Calculated properties

r2SCAN predicts that NbV4Mo3 (space group Pmmm) has a volume of 14.6 Å³ per atom.

PBEsol predicts that BaMg2Pd (space group Cmcm) has a volume of 26.1 Å³ per atom.

r2SCAN predicts that TaSiNi12Ga2 (space group I4/mmm) has a volume of 11.1 Å³ per atom.

r2SCAN0 gives CdMg2O3 (space group Immm, #71) a volume of 10.5 Å³ per atom.